DFT results

Q: What does DFT-r2SCAN give for monoclinic Ag2Mn3S6 [C2/m, no. 12]?
A: The shear elastic modulus is 18.5 GPa, the modulus of elasticity is 49.3 GPa, the Poisson's ratio ν is 0.33, the density ρ is 4.60 g/cc, the hydrostatic bulk modulus is 41.3 GPa and the universal anisotropy is 5.1.

Q: What does r2SCAN+rVV10 give for BaSr4S5 [Immm] (at 600 K)?
A: The phonon frequency at 50% of cumulative κ_lat (grain size 100 nm) is 70 cm⁻¹ and the phonon frequency at 90% of cumulative κ_lat (grain size 100 nm) is 138 cm⁻¹.

Q: What does DFT-r2SCAN give for Eu2AlH7 [C2/c]?
A: The total magnetic moment per atom is 1.40 μB/atom.

Q: What does B3LYP give for cubic MgZnSc4Se8 [F-43m, no. 216]?
A: The computed electronic band gap is 1.86 eV.